Zn₂MoO₄(TeO₃) (#4), vacant Te site (VTe), in the growth regime where the defect forms most readily by r2SCAN with HSE06 band edges (remark: further charges may be stable) => energy of formation for net charge -4 with the electron chemical potential at the VBM 16.83 eV
ordered CuAlSe₀.₅S₁.₅ (#5), Mg on the Al site (MgAl), in the growth regime where the defect forms most readily by r2SCAN with HSE06 band edges => energy of formation for net charge 0 with the electron chemical potential at the VBM 1.35 eV, energy of formation for net charge -1 with the electron chemical potential at the VBM 1.44 eV
CaMg₂Bi₂ (#164), vacant Mg site (VMg), in the growth regime where the defect forms most readily by r2SCAN+rVV10 with HSE06 band edges => energy of formation for net charge 0 with the electron chemical potential at the VBM 1.49 eV, energy of formation for net charge -1 with the electron chemical potential at the VBM 1.51 eV, energy of formation for net charge -2 with the electron chemical potential at the VBM 1.57 eV
Hg2ZnTe3 (Cc), Al on Zn's site, in the growth that favours it most by r2SCAN+rVV10 with HSE06 band edges (remark: further charges may be stable) => energy of formation for net charge +1 with the electron chemical potential at the VBM -0.41 eV, energy of formation for net charge 0 with the electron chemical potential at the VBM 0.25 eV
LN-type ZnTiO₃, Co on the Zn site (CoZn), in the growth regime where the defect forms most readily by r2SCAN with HSE06 band edges (remark: further charges may be stable) => energy of formation for net charge +3 with the electron chemical potential at the VBM -4.00 eV, energy of formation for net charge +2 with the electron chemical potential at the VBM -3.31 eV, energy of formation for net charge +1 with the electron chemical potential at the VBM -2.18 eV, energy of formation for net charge -1 with the electron chemical potential at the VBM 3.48 eV
Al₂HfO₅ (#63), vacant O site (VO), 8f site at (0, 0.31, 0.56), most favorable growth conditions for the defect by r2SCAN with HSE06 band edges (remark: further charges may be stable) => energy of formation for net charge +2 with the electron chemical potential at the VBM -8.41 eV, energy of formation for net charge +1 with the electron chemical potential at the VBM -3.13 eV, energy of formation for net charge 0 with the electron chemical potential at the VBM 1.82 eV
Bi₃GaS₆ (#36), Ga-on-Bi antisite defect (GaBi), 8b site (0.19, 0.4, 0.07), under growth conditions most favorable to the defect by r2SCAN+rVV10 with HSE06 band edges => energy of formation for net charge +4 with the electron chemical potential at the VBM -2.98 eV, energy of formation for net charge +3 with the electron chemical potential at the VBM -1.98 eV, energy of formation for net charge +2 with the electron chemical potential at the VBM -1.81 eV, energy of formation for net charge 0 with the electron chemical potential at the VBM 1.04 eV, energy of formation for net charge -1 with the electron chemical potential at the VBM 2.96 eV, energy of formation for net charge -2 with the electron chemical potential at the VBM 4.64 eV
HfI₄ (#15), interstitial Cu atom (Cuᵢ), in the growth regime where the defect forms most readily by r2SCAN+rVV10 with HSE06 band edges => energy of formation for net charge +2 with the electron chemical potential at the VBM -0.70 eV, energy of formation for net charge +1 with the electron chemical potential at the VBM -0.90 eV, energy of formation for net charge 0 with the electron chemical potential at the VBM 1.27 eV, energy of formation for net charge -1 with the electron chemical potential at the VBM 3.85 eV
YAl₇N₈ (#8), vacant Al site (VAl), 4b site (0.35, 0.25, 0.18), under growth conditions most favorable to the defect by r2SCAN with HSE06 band edges (remark: further charges may be stable) => energy of formation for net charge +1 with the electron chemical potential at the VBM 4.51 eV, energy of formation for net charge 0 with the electron chemical potential at the VBM 5.97 eV, energy of formation for net charge -1 with the electron chemical potential at the VBM 7.51 eV, energy of formation for net charge -2 with the electron chemical potential at the VBM 9.79 eV, energy of formation for net charge -3 with the electron chemical potential at the VBM 12.23 eV
brownmillerite-type Ca₂Al₂O₅, vacant O site (VO), 8c site (0.01, 0.75, 0.24), most favorable growth conditions for this defect by r2SCAN with HSE06 band edges (remark: further charges may be stable) => energy of formation for net charge +2 with the electron chemical potential at the VBM -5.11 eV, energy of formation for net charge +1 with the electron chemical potential at the VBM -2.16 eV, energy of formation for net charge 0 with the electron chemical potential at the VBM 1.59 eV
Al₃O₃N (#166), Al-on-N antisite defect (AlN), in the growth regime where the defect forms most readily by r2SCAN with HSE06 band edges => energy of formation for net charge -2 with the electron chemical potential at the VBM 20.56 eV
AgAlP₂S₆ (#43), interstitial H atom (Hᵢ), in the growth regime where the defect forms most readily by r2SCAN with HSE06 band edges => energy of formation for net charge +1 with the electron chemical potential at the VBM -0.02 eV, energy of formation for net charge 0 with the electron chemical potential at the VBM 2.03 eV, energy of formation for net charge -1 with the electron chemical potential at the VBM 3.37 eV
smithsonite (ZnCO3) (R-3c), S on O's site, in the growth that favours it most by r2SCAN with HSE06 band edges (remark: further charges may be stable) => energy of formation for net charge +1 with the electron chemical potential at the VBM 0.91 eV, energy of formation for net charge 0 with the electron chemical potential at the VBM 2.16 eV
La₂ZnPdO₆ (#14), Pm on the La site (PmLa), in equilibrium with the host's decomposition products by r2SCAN with HSE06 band edges => energy of formation for net charge 0 with the electron chemical potential at the VBM 0.12 eV
HgCd₂Se₂S (#36), interstitial H atom (Hᵢ), in the growth regime where the defect forms most readily by r2SCAN+rVV10 with HSE06 band edges => energy of formation for net charge +1 with the electron chemical potential at the VBM 0.43 eV, energy of formation for net charge 0 with the electron chemical potential at the VBM 1.62 eV, energy of formation for net charge -1 with the electron chemical potential at the VBM 3.59 eV
BaSe₃ (#113), N on the Se site (NSe), 2c site (0, 0.5, 0.17), most favorable growth conditions for this defect by r2SCAN+rVV10 with HSE06 band edges => energy of formation for net charge +1 with the electron chemical potential at the VBM 3.35 eV, energy of formation for net charge 0 with the electron chemical potential at the VBM 3.65 eV, energy of formation for net charge -1 with the electron chemical potential at the VBM 4.78 eV